DFT results

monoclinic ZrPa₂Na₂Se₆ (#12) / r2SCAN+rVV10 / states at the Fermi level per eV per atom of its element (Pa 6d): 0.36 / states at the Fermi level per eV per atom of its element (Pa 5f): 1.95 / states at the Fermi level per eV per atom of its element (Zr 4d): 0.88 / states at the Fermi level per eV per atom of its element (Se 4p): 0.044
monoclinic ZrO₂, pair made of a magnesium-for-zirconium substitution and an yttrium-for-zirconium substitution / HSE06 hybrid DFT / binding energy (positive if they attract) (Mg_Zr(0) + Y_Zr(-1) → Mg_Zr–Y_Zr(-1)): 0.20 eV / binding energy (positive if they attract) (Mg_Zr(-2) + Y_Zr(-1) → Mg_Zr–Y_Zr(-3)): -0.25 eV
monoclinic In₂Au₆Ca (#12) / r2SCAN meta-GGA / electrons per atom (filled shells, Au 5d): 9.7 / band centre from the Fermi level (filled shells, Au 5d): -4.70 eV / electrons per atom (filled shells, In 5s): 1.4 / band centre from the Fermi level (filled shells, In 5s): -5.84 eV / electrons per atom (filled shells, In 5p): 2.4 / band centre from the Fermi level (filled shells, In 5p): -3.82 eV
monoclinic C₈H₈N₂O₄S₂ (#14) / r2SCAN+rVV10 / energy above hull: 242 meV/atom / cohesive energy: 4.81 eV/atom / density: 1.71 g/cm³